Computed values

With MACE-MPA-0 (machine-learned potential), we obtain for Ag4Zn2Si2SeSTe6 (No. 1) a volume of the unit cell of 464.2 Å³ and a number of formula units Z of 1.
Calculations on Hg3VSe2F6 (No. 12) with r2SCAN+U+rVV10 yield a unit cell volume of 413.8 Å³, a number of formula units Z of 2 and a volume per atom of 17.24 Å³.
With LDA, we obtain for SrAuSi3 (No. 107) a cell volume (Z = 2) of 185.7 Å³.
With PET-OMat-S (machine-learned potential), we obtain for GdNiPb2 (No. 129) a unit cell volume (Z = 2) of 192.7 Å³ and a volume per atom of 24.09 Å³.
With r2SCAN+rVV10, we obtain for TlUF6 (No. 225) a unit cell volume (Z = 4) of 898.2 Å³.
Calculations on BaCaMn4Sb4 (No. 6) with PBEsol yield a unit cell volume of 224.0 Å³ and a number of atoms in the cell of 10.
Calculations on Rb2MgCl4 (I4/mmm) with r2SCAN+D3(BJ)-ATM yield a cell volume of 397.2 Å³ and a number of atoms in the cell of 14.
With r2SCAN, we obtain for PdAl (Pnma) a cell volume of 122.1 Å³, a number of atoms in the cell of 8 and a volume per atom of 15.26 Å³.
With r2SCAN, we obtain for TlAgF2 (No. 166) a volume of the unit cell (hexagonal axes, Z = 3) of 207.1 Å³ and a volume per atom of 17.26 Å³.
With r2SCAN, we obtain for La2RuAlO6 (Fm-3m) a cell volume V of 463.2 Å³, a number of atoms in the cell of 40 and a volume per atom of 11.58 Å³.
Calculations on YSc2InN4 (No. 25) with PBE yield a unit-cell volume (Z = 1) of 102.0 Å³ and a volume per atom of 12.74 Å³.
Calculations on Lu4CGa2 (No. 139) with r2SCAN yield a unit cell volume of 306.2 Å³, a number of atoms in the cell of 14 and a volume per atom of 21.87 Å³.